* CsCl-type TiBe: GGA-PBEsol average linear CTE at 300 K 7.428 ppm/K, thermodynamic Grüneisen parameter γth at 300 K 1.112